DFT results

PBEsol run on Nb₂SnO₆ (C2/m, No. 12) finished: unit cell volume (18 atoms) = 254.8 Å³
r2SCAN run on KLaTe₂ (R-3m, No. 166) finished: cell volume (hexagonal axes, 12 atoms) = 471.2 Å³